Calculated properties

* Sr4CoTaO8 [Cmmm]: r2SCAN+U computed least direct gap 2.44 eV, computed band gap with spin-orbit coupling 2.44 eV, computed least direct gap with spin-orbit coupling 2.44 eV
* chalcopyrite AgGaS2 [I-42d, #122], holes: HSE06+SOC Seebeck coefficient at 300 K (doping 1e+18 per cm³) 534 μV/K, Seebeck coefficient at 300 K (doping 1e+19 per cm³) 342 μV/K, Seebeck coefficient at 300 K (doping 1e+20 per cm³) 188 μV/K, Seebeck coefficient at 300 K (doping 1e+21 per cm³) 88 μV/K
* Ge2OF4 [Cc]: r2SCAN+rVV10 shifted to the HSE06 gap onset of direct absorption at 1 per μm 5.37 eV, computed onset above band gap 0.22 eV, onset of direct absorption at 10 per μm 5.62 eV, direct absorption at 589 nm 0.00 per μm, efficiency of an ideal solar cell 0.5 μm thick by direct absorption 0.0 %
* monoclinic Al1 Be2 Li1 S4 [Pc, #7]: HSEsol energy of formation -1.3 eV/atom